First-principles data

- Ru<sub>5</sub>Ir (P-62m): HSE06 cell volume (6 atoms) 79.85 Å³
- AgZn<sub>2</sub>BO<sub>4</sub> (I-42m): r2SCAN cell volume (16 atoms) 166.9 Å³, volume per atom 10.43 Å³
- BaSrHgAs2 (P3m1): PBEsol cell volume 148.9 Å³, number of formula units Z 1, volume per atom 29.77 Å³
- Ta<sub>5</sub>VPtSb (Pmm2): HSE06 cell volume (8 atoms) 138.9 Å³
- Ag<sub>2</sub>AlInTe<sub>4</sub> (I-4): PBEsol cell volume 502.9 Å³, number of atoms in the cell 16
- Ba<sub>2</sub>Sr<sub>2</sub>Se<sub>3</sub>Te (Pmmm): PBEsol cell volume (8 atoms) 276.1 Å³
- Cd<sub>3</sub>ZnSe<sub>4</sub> (P-43m): PBEsol cell volume 213.0 Å³, number of formula units Z 1
- MoNiB2 (P21/m): MACE-MPA-0 (machine-learned potential) cell volume (8 atoms) 73.89 Å³
- Sn<sub>2</sub>GeSi (R3m): PET-MAD-S 1.6+D3(BJ) (machine-learned potential) cell volume (hexagonal axes) 332.2 Å³, number of formula units Z 3
- BiB<sub>3</sub>S<sub>6</sub> (P1): r2SCAN cell volume (10 atoms) 175.1 Å³
- CsI<sub>2</sub>F (P4/mmm): PBEsol cell volume (4 atoms) 149.4 Å³, volume per atom 37.36 Å³
- LaGd<sub>2</sub>In (P4/mmm): MACE-MPA-0 (machine-learned potential) (remark: not the ground state) cell volume (4 atoms) 124.0 Å³, volume per atom 30.99 Å³
- W<sub>5</sub>As<sub>4</sub> (I4/m): PET-MAD-S 1.6 (machine-learned potential) cell volume 301.1 Å³, number of atoms in the cell 18
- MoIrSi (F-43m): LDA cell volume (12 atoms) 191.6 Å³
- monoclinic WO<sub>3</sub> (P2<sub>1</sub>/c): r²SCAN+U cell volume (32 atoms) 427.2 Å³
- HfZrN2 (R3m): PBEsol cell volume (hexagonal axes) 175.9 Å³, number of formula units Z 3, volume per atom 14.65 Å³
- AuCrSe<sub>2</sub> (R-3m): r2SCAN cell volume (hexagonal axes) 269.9 Å³, number of atoms in the cell 12, volume per atom 22.49 Å³
- Rh<sub>2</sub>CdSn<sub>3</sub> (Fmmm): mBEEF cell volume 500.8 Å³, number of atoms in the cell 24, volume per atom 20.87 Å³
- rock-salt LaP: HSE06 cell volume 221.8 Å³, number of atoms in the cell 8
- LiSc<sub>2</sub>Cl<sub>6</sub> (R3): r2SCAN cell volume (hexagonal axes, 27 atoms) 624.5 Å³, volume per atom 23.13 Å³
- AgAlS2 (P-4m2): rev-vdW-DF2 cell volume 85.36 Å³, number of formula units Z 1
- SiC (P4<sub>2</sub>/mnm): rev-vdW-DF2 cell volume 87.12 Å³, number of formula units Z 4
- LaHoO2Te (I4mm): r2SCAN cell volume 205.5 Å³, number of formula units Z 2
- Au<sub>4</sub>BC (P4/mmm): HSE06 cell volume (6 atoms) 89.78 Å³